Calculated properties

formula; symmetry; theory; isotropic Poisson ratio (VRH); longitudinal wave speed cL in a polycrystal [km s⁻¹]; S-wave velocity of the polycrystalline material [km s⁻¹]; Debye temperature ΘD from the average sound velocity [K]; observed
rock-salt NaBr; Fm-3m; PBE; 0.257; 3.329; 1.904; 208.7; Poisson's ratio = 0.264 (NaCl structure, polycrystal, 298 K, Voigt-Reuss-Hill average of single-crystal constants, from single-crystal elastic constants), longitudinal speed of sound = 3.33 km/s (NaCl structure, polycrystal, derived from elastic constants and density, VRH average), transverse speed of sound = 1.912 km/s (NaCl structure, polycrystal, derived from elastic constants and density, VRH average), Debye temperature = 224 K (NaCl structure, from elastic constants, near 0 K)